Calculated properties

formula & space group & functional & result \\
\hline
Ga₃ScZn₂ & Cmmm & r2SCAN & plasma frequency 6.51 eV; rms band velocity at the Fermi level 9.51 ×10⁵ m/s; ρλ 11.7 ×10⁻¹⁶ Ω m²; ħω_p,min 5.96 eV; maximum plasma frequency 6.89 eV; electrical resistivity times electron mean free path (ρ·λ) for transport along the best axis 10.7 ×10⁻¹⁶ Ω m² \\
As₄HfNiPd₃Ti₂ & Pm & r2SCAN & plasma frequency 0.87 eV; rms band velocity at the Fermi level 1.78 ×10⁵ m/s; ρλ 131 ×10⁻¹⁶ Ω m²; ħω_p,min 0.65 eV; maximum plasma frequency 0.97 eV; electrical resistivity times electron mean free path (ρ·λ) for transport along the best axis 103 ×10⁻¹⁶ Ω m² \\
BiNi₂Te₂ & P6₃/mmc & r2SCAN+rVV10 & plasma frequency 3.88 eV; rms band velocity at the Fermi level 4.87 ×10⁵ m/s; ρλ 16.6 ×10⁻¹⁶ Ω m²; ħω_p,min 2.76 eV; maximum plasma frequency 4.33 eV; electrical resistivity times electron mean free path (ρ·λ) for transport along the best axis 13.6 ×10⁻¹⁶ Ω m² \\
Ir2PdSn4 & R-3m & r2SCAN & plasma frequency 5.44 eV; rms band velocity at the Fermi level 7.68 ×10⁵ m/s; ρλ 13.5 ×10⁻¹⁶ Ω m²; ħω_p,min 3.05 eV; maximum plasma frequency 6.31 eV; electrical resistivity times electron mean free path (ρ·λ) for transport along the best axis 10.2 ×10⁻¹⁶ Ω m² \\
YPd2Sn & P21/m & r2SCAN & plasma frequency 4.50 eV; rms band velocity at the Fermi level 6.06 ×10⁵ m/s; ρλ 15.6 ×10⁻¹⁶ Ω m²; ħω_p,min 4.13 eV; maximum plasma frequency 4.83 eV; electrical resistivity times electron mean free path (ρ·λ) for transport along the best axis 13.6 ×10⁻¹⁶ Ω m² \\
In5Bi & R32 & r2SCAN & plasma frequency 7.10 eV; rms band velocity at the Fermi level 10.8 ×10⁵ m/s; ρλ 11.1 ×10⁻¹⁶ Ω m²; ħω_p,min 5.81 eV; maximum plasma frequency 7.66 eV; electrical resistivity times electron mean free path (ρ·λ) for transport along the best axis 9.87 ×10⁻¹⁶ Ω m² \\
Pd6Zn5Si & Immm & r2SCAN & plasma frequency 5.90 eV; rms band velocity at the Fermi level 7.30 ×10⁵ m/s; ρλ 11.9 ×10⁻¹⁶ Ω m²; ħω_p,min 5.01 eV; maximum plasma frequency 6.79 eV; electrical resistivity times electron mean free path (ρ·λ) for transport along the best axis 9.61 ×10⁻¹⁶ Ω m² \\
BaAg5Ga7 & Imm2 & r2SCAN & plasma frequency 4.47 eV; rms band velocity at the Fermi level 7.66 ×10⁵ m/s; ρλ 19.8 ×10⁻¹⁶ Ω m²; ħω_p,min 3.95 eV; maximum plasma frequency 5.01 eV; electrical resistivity times electron mean free path (ρ·λ) for transport along the best axis 16.5 ×10⁻¹⁶ Ω m² \\
IrNi₂Si & Fmmm & r2SCAN & plasma frequency 2.86 eV; rms band velocity at the Fermi level 2.59 ×10⁵ m/s; ρλ 17.5 ×10⁻¹⁶ Ω m²; ħω_p,min 2.62 eV; maximum plasma frequency 2.98 eV; electrical resistivity times electron mean free path (ρ·λ) for transport along the best axis 16.8 ×10⁻¹⁶ Ω m² \\
La2Zn3Ga & Fmmm & r2SCAN & plasma frequency 2.59 eV; rms band velocity at the Fermi level 3.01 ×10⁵ m/s; ρλ 24.9 ×10⁻¹⁶ Ω m²; ħω_p,min 2.32 eV; maximum plasma frequency 2.73 eV; electrical resistivity times electron mean free path (ρ·λ) for transport along the best axis 23.2 ×10⁻¹⁶ Ω m² \\
Au₂BiCa₂Sb & Pm & r2SCAN+rVV10 & plasma frequency 0.79 eV; rms band velocity at the Fermi level 3.81 ×10⁵ m/s; ρλ 322 ×10⁻¹⁶ Ω m²; ħω_p,min 0.76 eV; maximum plasma frequency 0.84 eV; electrical resistivity times electron mean free path (ρ·λ) for transport along the best axis 285 ×10⁻¹⁶ Ω m² \\
CuGa₄Zn & I4/mcm & r2SCAN & plasma frequency 6.85 eV; rms band velocity at the Fermi level 11.0 ×10⁵ m/s; ρλ 12.2 ×10⁻¹⁶ Ω m²; ħω_p,min 6.30 eV; maximum plasma frequency 7.84 eV; electrical resistivity times electron mean free path (ρ·λ) for transport along the best axis 10.1 ×10⁻¹⁶ Ω m² \\
FeIrPtV & Pmmm & r2SCAN & plasma frequency 4.45 eV; rms band velocity at the Fermi level 4.62 ×10⁵ m/s; ρλ 12.8 ×10⁻¹⁶ Ω m²; ħω_p,min 3.93 eV; maximum plasma frequency 4.76 eV; electrical resistivity times electron mean free path (ρ·λ) for transport along the best axis 11.1 ×10⁻¹⁶ Ω m² \\
CaGa₆Y₂ & P6/mmm & r2SCAN & plasma frequency 3.85 eV; rms band velocity at the Fermi level 5.90 ×10⁵ m/s; ρλ 20.7 ×10⁻¹⁶ Ω m²; ħω_p,min 3.83 eV; maximum plasma frequency 3.89 eV; electrical resistivity times electron mean free path (ρ·λ) for transport along the best axis 18.2 ×10⁻¹⁶ Ω m² \\
Co₂Zr₃ & Immm & r2SCAN & plasma frequency 3.48 eV; rms band velocity at the Fermi level 2.96 ×10⁵ m/s; ρλ 12.7 ×10⁻¹⁶ Ω m²; ħω_p,min 3.28 eV; maximum plasma frequency 3.59 eV; electrical resistivity times electron mean free path (ρ·λ) for transport along the best axis 11.4 ×10⁻¹⁶ Ω m² \\
MoPd₂Rh & P4mm & r2SCAN & plasma frequency 6.56 eV; rms band velocity at the Fermi level 5.48 ×10⁵ m/s; ρλ 6.56 ×10⁻¹⁶ Ω m²; ħω_p,min 4.60 eV; maximum plasma frequency 7.35 eV; electrical resistivity times electron mean free path (ρ·λ) for transport along the best axis 5.27 ×10⁻¹⁶ Ω m² \\
Li2NiPdH6 & Fm-3m & r2SCAN & plasma frequency 5.73 eV; rms band velocity at the Fermi level 8.91 ×10⁵ m/s; ρλ 13.6 ×10⁻¹⁶ Ω m² \\
Ga₄IrY & Pmma & r2SCAN & plasma frequency 2.95 eV; rms band velocity at the Fermi level 4.49 ×10⁵ m/s; ρλ 30.1 ×10⁻¹⁶ Ω m²; ħω_p,min 2.83 eV; maximum plasma frequency 3.02 eV; electrical resistivity times electron mean free path (ρ·λ) for transport along the best axis 28.0 ×10⁻¹⁶ Ω m² \\
BaNiRhSb2 & I-4m2 & r2SCAN & plasma frequency 4.05 eV; rms band velocity at the Fermi level 4.50 ×10⁵ m/s; ρλ 14.4 ×10⁻¹⁶ Ω m²; ħω_p,min 3.63 eV; maximum plasma frequency 4.24 eV; electrical resistivity times electron mean free path (ρ·λ) for transport along the best axis 12.2 ×10⁻¹⁶ Ω m² \\
La₂PdPt₄Zn₃ & P4̄m2 & r2SCAN & plasma frequency 3.42 eV; rms band velocity at the Fermi level 4.55 ×10⁵ m/s; ρλ 21.7 ×10⁻¹⁶ Ω m²; ħω_p,min 3.08 eV; maximum plasma frequency 3.57 eV; electrical resistivity times electron mean free path (ρ·λ) for transport along the best axis 20.6 ×10⁻¹⁶ Ω m² \\
La₄SSe₂Si & P2/m & r2SCAN+rVV10 & plasma frequency 3.71 eV; rms band velocity at the Fermi level 6.05 ×10⁵ m/s; ρλ 22.6 ×10⁻¹⁶ Ω m²; ħω_p,min 3.50 eV; maximum plasma frequency 3.95 eV; electrical resistivity times electron mean free path (ρ·λ) for transport along the best axis 20.6 ×10⁻¹⁶ Ω m² \\
La₂NiP₂ & P6₃/mmc & r2SCAN & plasma frequency 1.86 eV; rms band velocity at the Fermi level 3.33 ×10⁵ m/s; ρλ 49.2 ×10⁻¹⁶ Ω m²; ħω_p,min 1.33 eV; maximum plasma frequency 2.08 eV; electrical resistivity times electron mean free path (ρ·λ) for transport along the best axis 39.8 ×10⁻¹⁶ Ω m² \\
BaUTe4 & C2/m & r2SCAN+rVV10 & plasma frequency 2.49 eV; rms band velocity at the Fermi level 4.29 ×10⁵ m/s; ρλ 66.0 ×10⁻¹⁶ Ω m²; ħω_p,min 0.26 eV; maximum plasma frequency 4.29 eV; electrical resistivity times electron mean free path (ρ·λ) for transport along the best axis 24.0 ×10⁻¹⁶ Ω m² \\
Ca3Ga8 & Immm & r2SCAN & plasma frequency 4.34 eV; rms band velocity at the Fermi level 7.33 ×10⁵ m/s; ρλ 21.1 ×10⁻¹⁶ Ω m²; ħω_p,min 1.69 eV; maximum plasma frequency 5.28 eV; electrical resistivity times electron mean free path (ρ·λ) for transport along the best axis 13.9 ×10⁻¹⁶ Ω m² \\